DFT results

Na2Ba(SeO3)2 (P-1) | HSE06 hybrid DFT | computed E_g^dir 5.77 eV | computed electronic band gap E_g with SOC included 5.69 eV
ZnIn2Te3Se (P1) | HSE06 hybrid DFT | computed E_g^dir 1.65 eV | computed electronic band gap E_g with SOC included 1.40 eV | computed E_g^dir (with SOC) 1.40 eV
C12H24N10O8Zn (P-1) | HSE06 hybrid DFT | computed E_g^dir 4.21 eV | computed electronic band gap E_g with SOC included 4.20 eV
Pa2O3Br4 (C2/m) | HSE06 hybrid DFT | computed E_g^dir 3.15 eV | computed electronic band gap E_g with SOC included 2.89 eV | computed E_g^dir (with SOC) 2.89 eV
K4(CO3)2·3H2O (C2/c) | HSE06 hybrid DFT | computed E_g^dir 6.26 eV | computed electronic band gap E_g with SOC included 6.17 eV
K3La3ZrSe8 (R-3m) | HSE06 hybrid DFT | computed E_g^dir 2.45 eV | computed electronic band gap E_g with SOC included 2.30 eV | computed E_g^dir (with SOC) 2.30 eV
PuS2Br2 (C2/m) | HSE06 hybrid DFT | computed E_g^dir 1.43 eV
C22H30FeO4 (P-1) | HSE06 hybrid DFT | computed E_g^dir 5.12 eV | computed electronic band gap E_g with SOC included 5.09 eV
K3SrNi2F9 (P-3m1) | HSE06 hybrid DFT | computed E_g^dir 6.55 eV
Ba4Sb2O (I4mm) | HSE06 hybrid DFT | computed E_g^dir 1.19 eV | computed electronic band gap E_g with SOC included 0.99 eV | ρ_calc 5.25 g/cm³ | formation energy ΔE_cp relative to the most competing phases -46 meV/atom
EuGeSbO6 (P312) | HSE06 hybrid DFT | computed E_g^dir 3.37 eV
K3NiO2 (P41212) | HSE06 hybrid DFT | computed E_g^dir 3.10 eV
Be2(BO3)F (R-3c) | r2SCAN meta-GGA | computed E_g^dir 6.87 eV
Sr2NiRuO6 (P4/mnc) | HSE06 hybrid DFT | computed E_g^dir 0.59 eV
K2PaTaO6 (P4mm) | HSE06 hybrid DFT | computed E_g^dir 4.96 eV | computed electronic band gap E_g with SOC included 4.77 eV | computed E_g^dir (with SOC) 4.92 eV
Li2GeVO5 (P4/nmm) | HSE06 hybrid DFT | computed E_g^dir 3.82 eV